Calculated properties

HISS run on CsRbCd2SbAs (Amm2) (remark: doubtful: it includes the strain energy of another functional's geometry) finished: energy relative to the Imm2 order = -3.323 meV/atom
r2SCAN+rVV10 run on LaCoNiGa5 (C2/c) (remark: doubtful: it includes the strain energy of another functional's geometry) finished: energy relative to the Imm2 order = -1.099 meV/atom